DFT results

rhombohedral Na3LaCl6 in R3, #146 / DFT-r2SCAN / unit-cell volume (hexagonal axes, 30 atoms) 823.0 Å³